Crystal  Symmetry  System  Functional  Remark  Result
LaAgAu  Pmma  -  r2SCAN  -  absorptive part of the interband relative permittivity at 0.5 eV 68; absorptive part of the interband relative permittivity at 0.75 eV 47; absorptive part of the interband relative permittivity at 1 eV 39; absorptive part of the interband relative permittivity at 1.25 eV 31; absorptive part of the interband relative permittivity at 1.5 eV 18; absorptive part of the interband relative permittivity at 2 eV 7.9
amorphous In2O3  -  interstitial Ni, mean over sites  HSE06  this method failed its lab check; a learned potential made the glass  (+3/+2) defect level above the top of the valence band 0.84 eV; (+3/+2) defect level below the bottom of the conduction band 1.28 eV
tetragonal HfAg3Zn12  P4/mmm  -  r2SCAN  -  absorptive part of the interband relative permittivity at 0.5 eV 96; absorptive part of the interband relative permittivity at 0.75 eV 68; absorptive part of the interband relative permittivity at 1 eV 52; absorptive part of the interband relative permittivity at 1.25 eV 55; absorptive part of the interband relative permittivity at 1.5 eV 41; absorptive part of the interband relative permittivity at 2 eV 25
orthorhombic Ca5MgAg6  Immm  -  r2SCAN  -  D(E_F) 0.59 per eV per atom